Within PBE, MgVO3 (P-1) is found to have a conventional cell volume (Z = 2) of 101.6 Å³ and a volume per atom of 10.16 Å³.
Within HISS, Hf3Zr2RuN6 (P3m1) is found to have a conventional cell volume (12 atoms) of 142.3 Å³ and a volume per atom of 11.86 Å³.